Computed values

According to DFT-PBEsol, cubic LiRhAl2 (Fm-3m) has a volume of the conventional unit cell (Z = 4) of 213.9 Å³ and a volume per atom of 13.37 Å³.

According to DFT-HSE06, tetragonal BSi2As (I-42d) has a unit cell volume of 257.7 Å³ and a number of formula units Z of 4.

At the DFT-r2SCAN level, monoclinic Na4Fe7O12 (C2) shows a cell volume of 488.5 Å³ and a number of formula units Z of 2.

According to DFT-PBEsol, orthorhombic RuCo2NiSi8 (Cmmm) has a volume of the unit cell (Z = 2) of 315.6 Å³.

At the optB88-vdW level, hexagonal ReSSe (P6_3mc) shows a unit-cell volume (6 atoms) of 115.2 Å³ and a volume per atom of 19.20 Å³.

At the DFT-r2SCAN level, tetragonal Mn6Fe (I4/mmm) shows a unit-cell volume (14 atoms) of 196.0 Å³.

At the HSEsol level, Co3NiAl4 (Im-3m) (remark: doubtful) shows a cell volume of 184.6 Å³, a number of atoms in the cell of 16 and a volume per atom of 11.54 Å³.

At the r²SCAN-L level, trigonal Mg3Pd4Hg2 (P-3m1) shows a cell volume (9 atoms) of 155.5 Å³ and a volume per atom of 17.28 Å³.

According to DFT-PBEsol, tetragonal La2AgPtGa4Al8 (I4/mmm) has a cell volume (Z = 2) of 604.7 Å³ and a volume per atom of 18.90 Å³.

According to DFT-r2SCAN, chalcopyrite BeSiAs2 (I-42d) has a cell volume of 302.9 Å³ and a number of atoms in the cell of 16.

According to DFT-HSE06, monoclinic Al7Sn3 (C2/m) has a cell volume (Z = 2) of 397.8 Å³ and a volume per atom of 19.89 Å³.

At the PBE+D3 level, rhombohedral TlBiTe2 (R-3m) shows a cell volume (hexagonal axes) of 411.1 Å³ and a number of atoms in the cell of 12.

According to rev-vdW-DF2, tetragonal Hg2GeSiBi4 (I-4) has a unit-cell volume of 580.7 Å³ and a number of formula units Z of 2.

At the DFT (LDA) level, zinc-blende SiGe shows a volume of the unit cell (8 atoms) of 166.0 Å³.

According to DFT-HSE06, tetragonal Au2CuPbSe4 (I-42m) has a volume of the conventional unit cell of 413.8 Å³, a number of atoms in the cell of 16 and a volume per atom of 25.86 Å³.

According to PET-OMat-S (machine-learned potential), cubic AlMoCo4 (F-43m) has a volume of the conventional unit cell (24 atoms) of 282.9 Å³.

At the r²SCAN+rVV10 level, Zr(CN2)2 (C2/m) shows a unit cell volume (14 atoms) of 178.4 Å³ and a volume per atom of 12.74 Å³.

According to DFT-PBEsol, monoclinic CoCr2Te4 (C2/m) has a volume of the unit cell (14 atoms) of 298.1 Å³.

At the DFT-r2SCAN level, MAX-phase Ti2AlN shows a cell volume of 104.8 Å³ and a number of atoms in the cell of 8.

According to r²SCAN+D3(BJ), Ti3Pd4In2 (P-3m1) has a conventional cell volume (Z = 1) of 145.9 Å³.

At the r²SCAN+rVV10 level, BaAl2As2 (P21/c) shows a conventional cell volume (Z = 4) of 516.0 Å³.

According to SevenNet-0 (machine-learned potential), YMoSi (P4/nmm) has a cell volume V of 117.3 Å³, a number of atoms in the cell of 6 and a volume per atom of 19.56 Å³.

According to PET-MAD-S 1.6 (machine-learned potential), tetragonal K2ScAlF4Cl4 (I4/mmm) has a volume of the conventional unit cell (24 atoms) of 486.5 Å³.

According to revPBE, rock-salt ZrC has a unit cell volume (8 atoms) of 105.7 Å³.